C4H8Cl2O [C2/c] / r2SCAN+rVV10 / Cl 3p orbital occupancy per atom 5.1 / occupied Cl 3p band center relative to the valence band maximum -2.56 eV
cubic AlRhNiMn [F-43m] / r²SCAN / Al 3p orbital occupancy per atom 2.5 / occupied Al 3p band centre relative to EF -3.98 eV
monoclinic Bi4Zn2Sr3 [C2/m] / r2SCAN+rVV10 / Zn 3d orbital occupancy per atom 10 / occupied Zn 3d band centre relative to EF -7.50 eV / Bi 6s orbital occupancy per atom 1.9 / occupied Bi 6s band centre relative to EF -10.87 eV / Bi 6p orbital occupancy per atom 4.4 / occupied Bi 6p band centre relative to EF -2.17 eV
Zr3NiPd3As4 [Pm] / r²SCAN / As 4s orbital occupancy per atom 1.6 / occupied As 4s band centre relative to EF -12.02 eV / As 4p orbital occupancy per atom 3.7 / occupied As 4p band centre relative to EF -4.11 eV
tetragonal Ga2Ru3Fe [P4/mmm] / r²SCAN / Fe 3d orbital occupancy per atom 6.4 / occupied Fe 3d band centre relative to EF -3.55 eV / Ru 4d orbital occupancy per atom 7.5 / occupied Ru 4d band centre relative to EF -2.37 eV / Ga 4s orbital occupancy per atom 1.0 / occupied Ga 4s band centre relative to EF -7.51 eV
monoclinic C10H17NO3 [P21] / r2SCAN+rVV10 / C 2p orbital occupancy per atom 2.7 / occupied C 2p band center relative to the valence band maximum -4.79 eV / H 1s orbital occupancy per atom 0.7 / occupied H 1s band center relative to the valence band maximum -4.86 eV / O 2p orbital occupancy per atom 4.5 / occupied O 2p band center relative to the valence band maximum -3.49 eV
tetragonal InKTe2 [I4/mcm] / r2SCAN+rVV10 / K 3p orbital occupancy per atom 6.0 / occupied K 3p band center relative to the valence band maximum -13.78 eV / In 5s orbital occupancy per atom 1.1 / occupied In 5s band center relative to the valence band maximum -5.43 eV / In 5p orbital occupancy per atom 1.7 / Te 5s orbital occupancy per atom 1.7
Ca2AgGe2Si [Fmmm] / r²SCAN / Si 3p orbital occupancy per atom 3.5 / occupied Si 3p band centre relative to EF -3.15 eV
rhombohedral LaSr2SbO6 [R-3] / r²SCAN / La 5d orbital occupancy per atom 1.3 / occupied La 5d band center relative to the valence band maximum -2.09 eV / La 4f orbital occupancy per atom 0.3 / occupied La 4f band center relative to the valence band maximum -1.09 eV / Sb 5s orbital occupancy per atom 0.7 / occupied Sb 5s band center relative to the valence band maximum -6.80 eV
orthorhombic Ga6ZrSc5 [Cmmm] / r²SCAN / Ga 4p orbital occupancy per atom 2.3 / occupied Ga 4p band centre relative to EF -2.93 eV
C10H12I2N2 [P-1] / r2SCAN+rVV10 / I 5p orbital occupancy per atom 5.7 / occupied I 5p band center relative to the valence band maximum -0.66 eV
tetragonal Mo2NbHf [P4/mmm] / r²SCAN / Hf 5d orbital occupancy per atom 3.0 / occupied Hf 5d band centre relative to EF -1.72 eV / Nb 4d orbital occupancy per atom 4.2 / occupied Nb 4d band centre relative to EF -2.00 eV / Mo 4d orbital occupancy per atom 5.3 / occupied Mo 4d band centre relative to EF -1.73 eV
rhombohedral Al3Rb2CsF12 [R-3m] / r²SCAN / Cs 5p orbital occupancy per atom 5.9 / occupied Cs 5p band center relative to the valence band maximum -3.84 eV / Rb 4p orbital occupancy per atom 6.0 / occupied Rb 4p band center relative to the valence band maximum -7.32 eV / Al 3p orbital occupancy per atom 0.5 / occupied Al 3p band center relative to the valence band maximum -3.67 eV
Sc2Ni3Ga5 [Cmc21] / r²SCAN / Sc 3d orbital occupancy per atom 1.9 / occupied Sc 3d band centre relative to EF -2.10 eV / Ni 3d orbital occupancy per atom 8.9 / occupied Ni 3d band centre relative to EF -2.04 eV / Ga 4s orbital occupancy per atom 1.1 / occupied Ga 4s band centre relative to EF -6.75 eV
triclinic C12H8MnN10 [P-1] / r2SCAN+rVV10 / H 1s orbital occupancy per atom 0.6 / occupied H 1s band center relative to the valence band maximum -7.14 eV
monoclinic magnesium tetrafluoroborate [C2/m] / r2SCAN+rVV10 / B 2p orbital occupancy per atom 0.8 / occupied B 2p band center relative to the valence band maximum -4.32 eV / F 2p orbital occupancy per atom 5.6 / occupied F 2p band center relative to the valence band maximum -2.09 eV